1. Mg₈Ge₇CAs₁₂P₄ [P1, No. 1]: r2SCANh unit cell volume (Z = 1) 731.5 Å³
2. Cs₃RbAu₇Sn₂ [R3m, No. 160]: DFT (r2SCAN) unit cell volume (hexagonal axes) 1223 Å³, number of formula units Z 3, volume per atom 31.37 Å³
3. L12 TiNi₃: PET-OMat-S (machine-learned potential) cell volume V 46.66 Å³, number of atoms in the cell 4
4. HfZrO₂F₄ [Imm2, No. 44]: DFT (r2SCAN) volume of the unit cell 207.4 Å³, number of formula units Z 2
5. TaWSi₂ [R3̄m, No. 166]: DFT (r2SCAN) volume of the unit cell (hexagonal axes) 194.8 Å³, number of formula units Z 3, volume per atom 16.24 Å³
6. CaSeO4 [I41/a]: r2SCAN+rVV10 cell volume 292.8 Å³, number of atoms in the cell 24
7. GaInAs2 [R-3m]: PET-OMat-S (machine-learned potential) conventional cell volume (hexagonal axes) 259.0 Å³, number of formula units Z 3, volume per atom 21.58 Å³
8. Li₂MoF₆ [P4₂/mnm, No. 136]: DFT (PBE) volume of the unit cell (18 atoms) 210.8 Å³
9. K₂LaYTe₄ [C2/m, No. 12]: MACE-MPA-0+D3(BJ) (machine-learned potential) unit cell volume (16 atoms) 577.6 Å³
10. B2 CoAl: PET-OMat-S (machine-learned potential) unit cell volume (2 atoms) 23.18 Å³
11. Na₂ZnH₄ [I4̄2d, No. 122]: DFT (PBE) unit cell volume 408.2 Å³, number of atoms in the cell 28
12. RhAl₅ [P4/mmm, No. 123]: DFT (PBEsol) cell volume V 91.97 Å³, number of atoms in the cell 6
13. Sr₄GeP₄ [P4̄3n, No. 218]: r2SCAN+rVV10 cell volume V 1945 Å³, number of formula units Z 8, volume per atom 27.02 Å³
14. LuScSe2 [P-3m1]: PET-OMat-S (machine-learned potential) volume of the conventional unit cell 345.7 Å³, number of atoms in the cell 16, volume per atom 21.61 Å³
15. Al₅Cd [Pmma, No. 51]: r2SCAN-L conventional cell volume (Z = 2) 210.4 Å³
16. Cd₃Br₂ [P3̄m1, No. 164]: r2SCAN+rVV10 conventional cell volume 155.4 Å³, number of atoms in the cell 5